r2SCAN gives monoclinic GaZr4Sn3Te2Se2 (P2_1/m) a density ρ of 7.40 g/cm³, a signed distance to the hull of all other phases (positive above) of 17 meV per atom, an atomization energy per atom of 4.65 eV/atom and an electronic DOS g(EF) of 0.21 per eV per atom.
r2SCAN gives tetragonal ScTiRh2 (P4/mmm) an average QTAIM charge of Sc of 1.55 e, an average QTAIM charge of Ti of 1.50 e and an average QTAIM charge of Rh of -1.52 e.
r2SCAN predicts that orthorhombic Ba3PdZn2 (Pnma) has a density ρ of 5.06 g/cm³, a signed distance to the hull of all other phases (positive above) of 41 meV per atom, an atomization energy per atom of 2.52 eV/atom and an electronic DOS g(EF) of 0.83 per eV per atom.
r2SCAN+rVV10 gives Fm-3m NaI(100) on F-43m CdTe(110) a separation work of 0.255 J m-2, a smallest cross-interface atomic separation of 3.17 angstrom and an interface dipole potential step ΔV of -0.579 eV.
PBEsol predicts that trigonal Al2In3Ga3N8 (P3m1) has a ΔEf of -0.50 eV/atom.
r2SCAN gives tetragonal ErBi2O4Br (P4/mmm) a 1D u_rms(Er) at 0 K of 0.031 angstrom, a 1D u_rms(Bi) at 0 K of 0.030 angstrom, a 1D u_rms(O) at 0 K of 0.056 angstrom and a 1D u_rms(Br) at 0 K of 0.051 angstrom.
r2SCAN+rVV10 with HSE06 band edges predicts that O on Sb's site in CaZn2Sb2 (P-3m1) (in the growth that favours it most) (remark: further charges may be stable) has a ΔEf(q = +1) with the Fermi energy at the VBM of 2.49 eV, a ΔEf(q = 0) with the Fermi energy at the VBM of 1.95 eV and a ΔEf(q = -1) with the Fermi energy at the VBM of 1.96 eV.
r2SCAN predicts that tetragonal ScIr2Ga (P4/mmm) has a Sc-3d N(EF) per eV per Sc atom of 0.082, an Ir-5d N(EF) per eV per Ir atom of 0.52, a Ga-4s N(EF) per eV per Ga atom of 0.013 and a Ga-4p N(EF) per eV per Ga atom of 0.10.
HSE06 gives orthorhombic Gd2YTaO7 (Cmcm) a theoretical energy band gap of 5.05 eV.
r2SCAN+rVV10 predicts that cubic Ca6Mg2O (Fm-3m) has an average volume per atom of 29.6 A^3/atom.
r2SCAN gives rhombohedral silver orthoborate (R-3c) a dν/dP of the highest-wavenumber mode of 5.3 cm-1/GPa, a Grüneisen parameter of the highest-frequency mode of 0.23 and a volumetric elastic modulus of 55 GPa.
r2SCAN predicts that monoclinic La3In4Al2 (C2/m) has a La 5d PDOS per atom integrated over occupied states of 2.3, a La 5d-band center vs. EF (occupied states) of -1.87 eV, a La 4f PDOS per atom integrated over occupied states of 0.1, a La 4f-band center vs. EF (occupied states) of -1.43 eV, an In 5s PDOS per atom integrated over occupied states of 1.0 and an In 5s-band center vs. EF (occupied states) of -6.10 eV.